According to r2SCAN meta-GGA, PdCuGa (I4mm) has a cell volume (6 atoms) of 81.38 Å³.

At the r²SCAN+D3(BJ) level, AsS (arsenic monosulfide) (P6₃/mmc) shows a cell volume (Z = 2) of 73.42 Å³.

At the DFT (PBEsol) level, Cs₃LaIrO₆ (R3̄c) shows a cell volume (hexagonal axes) of 1329 Å³ and a number of formula units Z of 6.

According to r2SCAN meta-GGA, ScMg4Pd5 (P4/mmm) has a cell volume (10 atoms) of 161.9 Å³ and a volume per atom of 16.19 Å³.

According to r2SCAN meta-GGA, Hf₂RhIrGe₂ (Pmc2₁) has a cell volume of 196.6 Å³ and a number of formula units Z of 2.

According to DFT (PBEsol), ordered Ta₀.₅Nb₀.₅C (P4/mmm) has a cell volume of 43.87 Å³ and a number of atoms in the cell of 4.

At the HISS level, Ga2PSb (Cm) shows a cell volume (16 atoms) of 381.1 Å³ and a volume per atom of 23.82 Å³.

According to DFT (PBEsol), Sc₆Ru₄CuAu (I4/mmm) has a cell volume (Z = 2) of 396.3 Å³ and a volume per atom of 16.51 Å³.

According to DFT (PBEsol), LaTa₂Sn₂ (I4/mmm) has a cell volume (Z = 2) of 233.1 Å³ and a volume per atom of 23.31 Å³.

According to r²SCAN+U, KNp(AsO₄)₂ (C2/m) has a cell volume of 412.1 Å³ and a number of atoms in the cell of 24.

At the DFT (PBEsol) level, AuCoS2 (P63/mmc) shows a cell volume of 130.1 Å³ and a number of formula units Z of 2.

According to DFT (PBE), W₂Os₅B₄ (R3̄m) has a cell volume (hexagonal axes) of 391.4 Å³ and a number of atoms in the cell of 33.

At the rev-vdW-DF2 level, TaW₂ (Fmmm) shows a cell volume of 197.4 Å³ and a number of atoms in the cell of 12.

At the r²SCANh level, Li₁₆Tl₁₅Zn₁₆PtS₃₂ (P1) shows a cell volume of 1676 Å³ and a number of atoms in the cell of 80.

At the DFT (PBE) level, TaP (tantalum phosphide) (P6₃/mmc) shows a cell volume of 63.50 Å³ and a number of atoms in the cell of 4.

At the r2SCAN meta-GGA level, SrTi(AsO₄)₂ (P3̄) shows a cell volume of 162.0 Å³ and a number of formula units Z of 1.

According to rev-vdW-DF2, SnPtSSe₃ (Cm) has a cell volume of 274.6 Å³ and a number of formula units Z of 2.

According to r2SCAN meta-GGA, Sr3IrO6 (P21/c) has a cell volume (Z = 2) of 293.6 Å³.

At the DFT-LDA level, Ag₃Au₃O₄ (R3̄m) shows a cell volume (hexagonal axes) of 461.0 Å³ and a number of atoms in the cell of 30.

According to DFT-LDA, YAg (Pm3̄m) has a cell volume (Z = 1) of 44.36 Å³.

According to AM05, 2H-silver has a cell volume (2 atoms) of 33.43 Å³.

At the r2SCAN meta-GGA level, W₃Ag (Pm3̄m) shows a cell volume of 63.50 Å³, a number of formula units Z of 1 and a volume per atom of 15.87 Å³.

According to SevenNet-0 (machine-learned potential), TaTiVCu (Ama2) has a cell volume of 243.9 Å³, a number of atoms in the cell of 16 and a volume per atom of 15.25 Å³.

According to r2SCAN meta-GGA, Ba₂AgCuTe₂F₂ (P4̄m2) has a cell volume of 192.5 Å³, a number of atoms in the cell of 8 and a volume per atom of 24.06 Å³.

At the DFT (PBEsol) level, Nb3IrSi4 (Pm) shows a cell volume (8 atoms) of 118.0 Å³.

At the PBE+U level, Bi₃Fe₂CoO₉ (C2/m) shows a cell volume (Z = 4) of 753.6 Å³ and a volume per atom of 12.56 Å³.

At the AM05 level, TaTi₂InB (P4/mmm) shows a cell volume of 79.72 Å³, a number of atoms in the cell of 5 and a volume per atom of 15.94 Å³.

At the r2SCAN meta-GGA level, MgIn₂O₄ (magnesium indium oxide) (P4₁22) shows a cell volume (28 atoms) of 350.0 Å³ and a volume per atom of 12.50 Å³.

At the MACE-MPA-0 (machine-learned potential) level, Cu₂AgSn (Fm3̄m) shows a cell volume of 257.4 Å³, a number of formula units Z of 4 and a volume per atom of 16.09 Å³.

At the HSE06 hybrid DFT level, Tl₂GeS (I4̄2d) shows a cell volume (Z = 4) of 483.5 Å³ and a volume per atom of 30.22 Å³.

At the MACE-MPA-0+D3(BJ) (machine-learned potential) level, Mg2CdSn3O6 (Cm) shows a cell volume (Z = 2) of 421.1 Å³ and a volume per atom of 17.54 Å³.

According to HSE06 hybrid DFT, Sc₃MoN₄ (P2/c) has a cell volume (16 atoms) of 173.4 Å³ and a volume per atom of 10.84 Å³.